Simulation summary

When BeCdHgSe3 (Cm) is calculated with LDA (remark: doubtful: it includes the strain energy of another functional's geometry), the formation enthalpy is -0.48 eV atom⁻¹.
When cubic GeO$_8$Zr$_3$ (No. 215) is calculated with LDA, the formation enthalpy is -3.43 eV atom⁻¹.
When triclinic H$_2$S·2HF (No. 1) is calculated with r²SCAN+rVV10, the formation enthalpy is -1.00 eV atom⁻¹.
We ran r²SCAN+U on triclinic Fe$_4$O$_8$Sr (No. 2) and found that its formation enthalpy is -1.72 eV atom⁻¹.
We ran r²SCAN on monoclinic C$_4$Cs$_3$KPdPt (No. 8) and found that its formation enthalpy is -0.10 eV atom⁻¹.
When fluorite O$_2$U is calculated with r²SCAN+U, the formation enthalpy is -3.68 eV atom⁻¹. In the lab, it shows a formation enthalpy of -1085 kJ/mol (uraninite, 298.15 K, combustion calorimetry).
When tetragonal TlSe (I4/mcm) is calculated with revPBE, the formation enthalpy is -0.26 eV atom⁻¹. Experiment gives it a formation enthalpy of -61.3 kJ/mol (298 K).
We ran PBEsol on monoclinic Bi$_3$Cu$_3$SeTe$_5$ (No. 8) and found that its formation enthalpy is -0.06 eV atom⁻¹.
We ran LDA on CaPbTi2O6 (Pmm2) (remark: doubtful: it includes the strain energy of another functional's geometry) and found that its formation enthalpy is -3.09 eV atom⁻¹.
When trigonal Ag$_2$InNi$_2$Pd (No. 156) is calculated with PBEsol, the formation enthalpy is 0.01 eV atom⁻¹.
We ran r²SCAN on monoclinic Ba$_2$CaO$_6$U (No. 14) and found that its formation enthalpy is -3.39 eV atom⁻¹. Measurements on Ba2CaO6U (perovskite type) find a formation enthalpy of -3295.8 kJ/mol (298.15 K, solution calorimetry).
When rhombohedral AgCu$_5$ (No. 155) is calculated with r²SCAN+rVV10, the formation enthalpy is 0.09 eV atom⁻¹.